Computed values

1. B6P2AsSb3 (P3m1), -0.8% biaxial strain in the (10-10) plane: DFT-PBEsol elastic strain energy 1.887 meV/atom, mean in-plane stress σ∥ (positive = tensile) -2.577 GPa
2. monoclinic ordered K1.75Li1.25SbO4 (P2): DFT-r2SCAN mean atomic volume 14.4 Å^3/atom